Q: What does DFT (r2SCAN) give for N_O–Y_Ge in hexagonal germanium oxide (remark: N_O–Y_Ge can rearrange into a lower defect; the host may rearrange around N_O–Y_Ge(+1))?
A: The charge-state transition level (0/1+) referenced to the VBM is 2.01 eV.

Task: estimate the hybrid DFT (HSE06) result for P_S–Ti_Mo in 2H-molybdenum(IV) sulfide (P63/mmc, no. 194).
Answer: charge-state transition level (2-/1-) referenced to the VBM 0.63 eV and charge-state transition level (2-/1-) under the CBM 0.81 eV

Q: What does r2SCAN+rVV10 with HSE06 band edges give for Y vacancy in YSbS3 (P21/m) (remark: further charges may be stable)?
A: The charge-state transition level (1+/3+) referenced to the VBM is 0.15 eV, the charge-state transition level (1+/3+) under the CBM is 1.23 eV, the charge-state transition level (1-/1+) referenced to the VBM is 0.31 eV, the charge-state transition level (1-/1+) under the CBM is 1.07 eV, the charge-state transition level (3-/1-) referenced to the VBM is 0.36 eV and the charge-state transition level (3-/1-) under the CBM is 1.02 eV.

Q: What does r2SCAN with HSE06 band edges give for the point defect v_Rh in RhSbS3 (Pnma, no. 62) (remark: further charges may be stable)?
A: The charge-state transition level (0/1+) referenced to the VBM is 0.17 eV, the charge-state transition level (0/1+) under the CBM is 1.07 eV, the charge-state transition level (1-/0) referenced to the VBM is 0.22 eV, the charge-state transition level (1-/0) under the CBM is 1.02 eV, the charge-state transition level (3-/1-) referenced to the VBM is 0.47 eV and the charge-state transition level (3-/1-) under the CBM is 0.78 eV.

Q: What does hybrid DFT (HSE06) give for C on O's site in ZrO2 (Pca21) (site 4a at 0.13 0.43 0.36) (remark: further charges may be stable)?
A: The charge-state transition level (3+/4+) referenced to the VBM is 2.54 eV, the charge-state transition level (3+/4+) under the CBM is 2.96 eV, the charge-state transition level (2+/3+) referenced to the VBM is 2.71 eV, the charge-state transition level (2+/3+) under the CBM is 2.79 eV, the charge-state transition level (0/2+) referenced to the VBM is 3.05 eV and the charge-state transition level (0/2+) under the CBM is 2.46 eV.

Task: estimate the r2SCAN with HSE06 band edges result for Cl on O's site in TiO2-II (Pbcn) (remark: further charges may be stable).
Answer: charge-state transition level (0/1+) referenced to the VBM 3.72 eV and charge-state transition level (0/1+) under the CBM 0.47 eV

Q: What does r2SCAN+rVV10 with HSE06 band edges give for the point defect In_Zn in zinc dibromide (ZnBr2) (I41/acd, no. 142)?
A: The charge-state transition level (0/1+) referenced to the VBM is 2.80 eV, the charge-state transition level (0/1+) under the CBM is 1.71 eV, the charge-state transition level (1-/0) referenced to the VBM is 3.16 eV and the charge-state transition level (1-/0) under the CBM is 1.36 eV.

Task: estimate the r2SCAN+rVV10 with HSE06 band edges result for the point defect Tb_Dy in DyTb2Cs3S6 (C2/m, no. 12) (remark: 4f levels left out).
Answer: charge-state transition level (0/1+) referenced to the VBM 0.03 eV and charge-state transition level (0/1+) under the CBM 2.96 eV

Q: What does r2SCAN+rVV10 with HSE06 band edges give for Pr on Cu's site in CuAlSnSe4 (I-4) (remark: further charges may be stable; 4f levels left out)?
A: The charge-state transition level (0/2+) referenced to the VBM is 0.87 eV and the charge-state transition level (0/2+) under the CBM is 0.72 eV.

Q: What does DD-RSH-CAM give for the point defect Na_Ca in calcium dihydrogen diphosphate (CaH2P2O7) (C2/c, no. 15) (remark: further charges may be stable)?
A: The charge-state transition level (1-/0) referenced to the VBM is 3.51 eV and the charge-state transition level (1-/0) under the CBM is 7.17 eV.

Task: estimate the hybrid DFT (HSE06) result for Zn_In–v_In in bixbyite indium sesquioxide (remark: the host may rearrange around Zn_In–v_In(+2); the host may rearrange around Zn_In–v_In(+1)).
Answer: charge-state transition level (1+/2+) referenced to the VBM 0.43 eV and charge-state transition level (1+/2+) under the CBM 2.18 eV

Task: estimate the r2SCAN with HSE06 band edges result for the point defect O_i in cadmium pyroborate (Cd2B2O5) (P-1, no. 2).
Answer: charge-state transition level (0/1+) referenced to the VBM 0.94 eV, charge-state transition level (0/1+) under the CBM 3.42 eV, charge-state transition level (1-/0) referenced to the VBM 1.95 eV, charge-state transition level (1-/0) under the CBM 2.41 eV, charge-state transition level (2-/1-) referenced to the VBM 1.96 eV and charge-state transition level (2-/1-) under the CBM 2.40 eV